First-principles data

At the PET-OMat-S (machine-learned potential) level, Cu5Zn [No. 164] shows a unit-cell volume (6 atoms) of 73.12 Å³.

At the r2SCAN+rVV10 level, CuInBi [No. 186] shows a cell volume V of 140.5 Å³ and a number of atoms in the cell of 6.

At the MACE-MPA-0 (machine-learned potential) level, ZrGeO4 [No. 65] shows a unit cell volume of 138.4 Å³ and a number of formula units Z of 2.

At the GFN1-xTB (tight binding) level, Ga5AlP6 [No. 25] shows a unit cell volume (Z = 1) of 267.8 Å³ and a volume per atom of 22.31 Å³.

At the r2SCANh level, Sr16Au2Zr3Ti11O48 [No. 1] shows a unit cell volume of 998.4 Å³, a number of formula units Z of 1 and a volume per atom of 12.48 Å³.

According to DFT-PBEsol, Sr2In3Bi2 [No. 12] has a unit cell volume (14 atoms) of 435.5 Å³ and a volume per atom of 31.11 Å³.

According to r2SCAN+rVV10, Mg3VS4 [No. 166] has a cell volume V (hexagonal axes) of 409.7 Å³ and a number of formula units Z of 3.

According to BLYP, zincblende PbTe [No. 216] has a conventional cell volume (Z = 4) of 420.1 Å³ and a volume per atom of 52.51 Å³.

At the DFT (r2SCAN) level, MnAl2Si [No. 136] shows a cell volume V (Z = 4) of 241.6 Å³ and a volume per atom of 15.10 Å³.

According to optB88-vdW, NaKIn2O2 [No. 8] has a volume of the conventional unit cell of 256.0 Å³ and a number of formula units Z of 2.

At the DFT-PBEsol level, Ag3Au5Sn8 [No. 12] shows a volume of the unit cell (32 atoms) of 719.6 Å³.

At the PET-OMat-S (machine-learned potential) level, Mo4GaGeC2 [No. 187] shows a conventional cell volume of 107.3 Å³, a number of formula units Z of 1 and a volume per atom of 13.42 Å³.

According to bond-order (force field), zinc-blende CdTe [F-43m] has a cell volume V (Z = 4) of 272.7 Å³.

At the DFT-PBE level, ErSeI [No. 59] shows a cell volume V of 240.1 Å³ and a number of atoms in the cell of 6.

According to r2SCAN+rVV10, NiBi2 [No. 62] has a conventional cell volume of 280.2 Å³ and a number of formula units Z of 4.

At the PET-OMAD-S (machine-learned potential) level, Sc2GeS [No. 166] shows a cell volume V (hexagonal axes, Z = 3) of 224.4 Å³ and a volume per atom of 18.70 Å³.

According to DFT (r2SCAN), ZrGaZn2 [No. 139] has a cell volume (Z = 2) of 135.2 Å³.

At the hybrid DFT (HSE06) level, BaAgSn3 [I4mm] shows a unit-cell volume of 290.3 Å³, a number of formula units Z of 2 and a volume per atom of 29.03 Å³.

According to DFT (r2SCAN), ScHf8TiN12 [No. 10] has a volume of the conventional unit cell of 271.3 Å³ and a number of formula units Z of 1.

At the r2SCAN+U level, CaMnF6 [No. 148] shows a unit cell volume (hexagonal axes) of 332.2 Å³ and a number of formula units Z of 3.

According to BEEF-vdW, FeIn3 [No. 136] has a unit-cell volume (16 atoms) of 351.3 Å³ and a volume per atom of 21.95 Å³.

According to r2SCAN+rVV10, La3GaO [No. 221] has a unit cell volume of 124.0 Å³ and a number of formula units Z of 1.

According to DFT (r2SCAN), YH3 [No. 221] has a volume of the unit cell of 76.28 Å³ and a number of atoms in the cell of 4.

At the SevenNet-0 (machine-learned potential) level, Mg2Zn2TeS3 [No. 8] shows a volume of the conventional unit cell of 381.5 Å³ and a number of formula units Z of 2.

At the GFN1-xTB (tight binding) level, body-centered cubic Si [No. 229] shows a unit cell volume of 33.51 Å³, a number of atoms in the cell of 2 and a volume per atom of 16.75 Å³.

According to DFT-PBEsol, Ba2CaWO6 [No. 12] has a cell volume of 292.3 Å³ and a number of atoms in the cell of 20.

At the PET-OMat-S (machine-learned potential) level, CrB [No. 63] shows a unit cell volume (Z = 4) of 66.66 Å³.

At the DFT (r2SCAN) level, Ti2Co4InAl [No. 123] (remark: doubtful) shows a unit-cell volume of 105.2 Å³, a number of formula units Z of 1 and a volume per atom of 13.15 Å³.

According to DFT-PBEsol, SrMg2InGe [I4mm] has a cell volume V of 250.0 Å³ and a number of atoms in the cell of 10.

According to MS-PBEl, HfNbGe2 [No. 44] has a unit cell volume of 152.7 Å³, a number of formula units Z of 2 and a volume per atom of 19.08 Å³.

According to DFT (r2SCAN), Sr2Au6ZnAl [No. 12] has a volume of the conventional unit cell of 462.2 Å³ and a number of formula units Z of 2.

According to hybrid DFT (HSE06), NiPt2Co [No. 123] has a unit cell volume of 54.90 Å³ and a number of atoms in the cell of 4.